DFT results

RhSCl in P63mc, No. 186
functional: HSE06
Nv*K* for holes (HSE06): 2.6
mh* in the lightest direction (HSE06): 2.33 m_0
mh* in the heaviest direction (HSE06): 3.36 m_0
minimum same-k energy spacing between the topmost valence band and the next near the valence band maximum in HSE06: 0.03 eV
assured HSE06 complexity factor for holes: 2.6
assured valence-band density of states effective mass at the HSE06 level: 4.86 m_0